Simulation summary

* ScPdB (P-62m): DFT (r2SCAN) ρ 6.67 g cm⁻³, decomposition energy (negative if stable) 237 meV atom⁻¹, cohesive energy 5.44 eV atom⁻¹, density of states at the Fermi level 0.45 per eV per atom
* CrVO3 (P1): r2SCAN+U electron effective mass m* 17.00 m_0
* CuMgF4 (C2/m), temperature: 300: Boltzmann equation in PET-MAD, on a structure that the potential relaxed and DFT didn't wave-like tunneling fraction of κL at 300 K from the Boltzmann transport equation with a machine learning potential 4.69 %, fraction of the scattering of heat-carrying phonons arising from four-phonon (4ph) processes at 300 K in a Boltzmann transport calculation with a machine learning interatomic potential (MLIP) 9.2 %, phonon mean free path at which the normalized cumulative κL reaches 0.5 (BTE with an MLFF, T = 300 K) 11.4 nm, κ_lat (a axis, 300 K, MLIP-BTE) 6.90 W/(m·K), b-axis lattice thermal conductivity at 300 K (machine-learned interatomic potential, phonon BTE) 8.69 W/(m·K), c-axis lattice thermal conductivity at 300 K from the Boltzmann transport equation with a machine-learned potential 9.82 W/(m·K)
* non-crystalline HfTiTaOx (Hf:Ti:Ta = 63:27:10): r2SCAN+rVV10 (remark: a learned potential made the glass; this method failed its lab check; its conductivities tend to be low) Allen–Feldman κ at 100 K 0.392 W/(m·K), Allen–Feldman κ at 150 K 0.557 W/(m·K), Allen–Feldman κ at 200 K 0.685 W/(m·K), Allen–Feldman κ at 250 K 0.781 W/(m·K), Allen–Feldman κ at 400 K 0.939 W/(m·K), Allen–Feldman κ at 500 K 0.989 W/(m·K)
* BaCaMgAsP (Cmc2_1): r2SCAN+rVV10 energy above hull (E_hull) 4 meV atom⁻¹, cohesive energy 3.87 eV atom⁻¹, ρ 3.76 g cm⁻³
* ZnIn2CrCl6 (Cm): r2SCAN+U+rVV10 energy above hull (E_hull) 38 meV atom⁻¹, ρ 3.55 g cm⁻³
* RbAgC2 (P4_2/mmc): AK13 (remark: doubtful) harmonic mean of the directional hole effective masses 1.423 m_0
* Y4PdS2 (Cmcm): DFT (r2SCAN) net magnetic moment μ 0.06 μB/atom